Calculated properties

Task: estimate the DFT-HSE06 result for Sn2HfFeMn (No. 119).
Answer: unit cell volume (Z = 2) 197.1 Å³ and volume per atom 19.71 Å³

Q: What does DFT-r2SCAN give for Ca5Pt2 (C2/c)?
A: The unit cell volume is 813.1 Å³ and the number of formula units Z is 4.

Task: estimate the r2SCAN+rVV10 result for C16H10N4 (P-1).
Answer: unit cell volume 276.9 Å³, number of atoms in the cell 30 and volume per atom 9.230 Å³

Task: estimate the PBE+D3 result for Bi12SiO20 (I23).
Answer: unit cell volume (Z = 2) 1039 Å³